First-principles data

formula  space group  system  method  remark  result
PuBr3-type neodymium bromide  -  -  r2SCAN+rVV10  -  electron effective mass 1.10 m_e
rhombohedral RhV8  R-3  spin-orbit: if heavy  DFT (r2SCAN)  -  resistivity at 300 K of a square wire 8 nm wide in r2SCAN, with any correction for spin-orbit coupling 32.9 μΩ cm
Ti2VPt  P42/mmc  -  DFT (r2SCAN)  -  formation energy -0.63 eV/atom
Ti5B2As  I4/mcm  -  DFT (r2SCAN)  -  electrons per atom (filled shells, Ti 3d) 2.9; band centre from the Fermi level (filled shells, Ti 3d) -1.64 eV; electrons per atom (filled shells, B 2p) 2.8; band centre from the Fermi level (filled shells, B 2p) -2.88 eV; electrons per atom (filled shells, As 4s) 1.5; band centre from the Fermi level (filled shells, As 4s) -12.18 eV
hexagonal Mg3Pd2PtZn3  P-62m  -  DFT (r2SCAN)  -  quadrupole coupling size (Pd) 80.5 MHz; highest NQR line (Pd) 24.2 MHz; field gradient Vzz (Zn) -2.28 ×10²¹ V/m²; field gradient's asymmetry (Zn) 0.96; quadrupole coupling size (Zn) 6.72 MHz; highest NQR line (Zn) 1.79 MHz
MnSi2Bi  C2/m  -  r2SCAN+rVV10  -  calculated band gap 0.00 eV
hexagonal AlCa3Na3P4  P63mc  temperature: 600 K  DFT (r2SCAN)  -  median free path (heat carriers) 14 nm; median speed (heat carriers) 3.2 km/s; median lifetime (heat carriers) 4.1 ps
monoclinic Cl6OSZr  P21/c  -  hybrid DFT (HSE06)  -  calculated least direct gap 4.45 eV; calculated band gap with spin-orbit coupling 4.45 eV
cubic ErPdSb  F-43m  -  DFT (r2SCAN)  -  largest longitudinal e 0.38 C/m²; largest longitudinal d 3.5 pC/N; largest shear d 6.0 pC/N; size of hydrostatic d 0.0 pC/N; largest longitudinal g 21.3 mV m/N; largest thickness coupling k2 0.5 %
NiSi2(111) (Fm-3m) on Ba2MgWO6(111) (Fm-3m)  -  -  r2SCAN+rVV10  -  shortest distance across 1.70 Å; interface dipole 3.31 eV
tetragonal Al2CrIr2NiZr2  P-4m2  -  DFT (r2SCAN)  -  mean interband ε2 from 800 to 2500 nm 15
tetragonal Co9V2Zn  P4/mmm  -  DFT (r2SCAN)  -  interband ε2 (3 eV) 25; interband ε2 (5 eV) 5.9
rhombohedral Er3PuRb3S8  R-3m  -  r2SCAN+rVV10  -  hole mass (in the ab plane) 1.3 m_e; hole mass (along c) 11 m_e
β-beryllium oxide  -  -1.2% (100) biaxial strain  DFT (r2SCAN)  -  energy relative to the unstrained cell 3.064 meV/atom; mean in-plane stress, positive in tension -5.357 GPa
tetragonal vanadium dioxide (VO2)  I4/m  temperature: 600 K  r2SCAN+U  -  frequency below which heat is carried (50%) 73 cm-1; frequency below which heat is carried (90%) 244 cm-1
rhombohedral AgBiCl6CuK  R3  -  DFT (PBEsol)  -  elastic Debye temperature 114.4 K
tetragonal Al12GaZn3  P4/mmm  -  DFT (r2SCAN)  -  unscreened plasma energy of free electrons 11.03 eV; least unscreened plasma energy over polarisations 10.85 eV; lowest plasmon 15.53 eV; plasmonic quality −ε1/ε2 at 633 nm 1.2; sunlight absorbed by an opaque piece 10 %; daylight through a 10 nm film 7 %
Fr2KSbI6  Fm-3m  -  r2SCAN+rVV10 shifted to the HSE06 gap  -  onset of direct absorption at 10 per μm 3.18 eV; direct absorption at 589 nm 0.00 per μm; efficiency of an ideal solar cell 0.5 μm thick by direct absorption 4.7 %
orthorhombic FeLa2O7Sb  Imma  -  r2SCAN+U  -  elastic constant (C11) 284 GPa; elastic constant (C12) 111 GPa; elastic constant (C13) 127 GPa; elastic constant (C22) 287 GPa; elastic constant (C23) 113 GPa; elastic constant (C33) 266 GPa
orthorhombic InMnSe5Sn2  Cmc21  -  r2SCAN+rVV10  -  layer ionisation energy 5.13 eV; layer electron affinity 5.00 eV; layer net moment 4 μB per formula unit; layer thickness between outermost nuclei 12.75 Å; layer spacing in the crystal 9.60 Å; shortest contact between layers 3.46 Å
orthorhombic CaCoLaRh  Amm2  -  DFT (PBEsol)  -  calculated band gap 0.00 eV
tetragonal AgAu2Pd9  P4/mmm  -  BLYP  -  density of states within about 0.4 eV of the Fermi level 1.232 states/eV per atom
hexagonal Al4SrZn6  P-6m2  -  DFT (r2SCAN)  -  states at the Fermi level per eV per atom of its element (Sr 4d) 0.25; states at the Fermi level per eV per atom of its element (Zn 3d) 0.012; states at the Fermi level per eV per atom of its element (Al 3p) 0.38
tetragonal NiPt3Ta8  P422  -  PET-OMat-S (machine-learned potential)  -  bulk modulus 224 GPa
PbFCl-type calcium hydride chloride  P4/nmm  -  hybrid DFT (HSE06)  -  electronic permittivity 3.48; refractive index 1.87; birefringence 0.008; reflectance below the gap 0.091; electronic polarisability 5.41 Å³ per formula unit
monoclinic Br2I4NpRb2  C2/m  -  r2SCAN+U  -  formation energy -1.58 eV/atom
Nb4ZnC2S  P-6m2  -  DFT (r2SCAN)  -  elastic constant (C11) 329 GPa; elastic constant (C12) 85.4 GPa; elastic constant (C13) 133 GPa; elastic constant (C33) 243 GPa; elastic constant (C44) 117 GPa
orthorhombic Ce2CrN3  Immm  -  DFT (r2SCAN)  -  states at the Fermi level per eV per atom of its element (Ce 5d) 0.17; states at the Fermi level per eV per atom of its element (Ce 4f) 0.83; states at the Fermi level per eV per atom of its element (Cr 3d) 0.15; states at the Fermi level per eV per atom of its element (N 2p) 0.017
tetragonal ordered Mg0.4Cd0.6Te0.2S0.8  I-4m2  p-type transport  HSE06+SOC  -  highest power factor over relaxation time (300 K) 28 ×10¹⁰ W/(m K² s); highest power factor over relaxation time (600 K) 49 ×10¹⁰ W/(m K² s); highest power factor over relaxation time (900 K) 60 ×10¹⁰ W/(m K² s)
Zn(N3)2  C2  -  DFT (r2SCAN)  signs depend on the cell's orientation  Pockels coefficient (r61) 0.30 pm/V; Pockels coefficient (r32) -0.06 pm/V
orthorhombic AgGaSSe  I212121  temperature: 300 K  DFT (r2SCAN)  -  cubic forces at classical thermal displacements percent of harmonic 22; four phonon percent of heat carrying phonons scattering 26; tunnelling percent of conductivity 25
monoclinic Ca2NpO6Rb3  C2/m  -  r2SCAN shifted to the HSE06 gap  -  refractive index at 589 nm (nearly perpendicular to the ab plane) 1.80; refractive index at 589 nm (at 6° from a) 1.84; refractive index at 589 nm (along b) 1.86